{"compound": "orthorhombic intermetallic CoFe", "space_group": "Cmm2", "method": "MACE-MPA-0 (machine-learned potential)", "volume of the unit cell [Å³]": 139.0, "number of atoms in the cell": 12}
{"compound": "BeTiN2", "space_group": "Pna21", "method": "r²SCAN+rVV10", "volume of the unit cell [Å³]": 153.6, "number of formula units Z": 4, "volume per atom [Å³]": 9.600}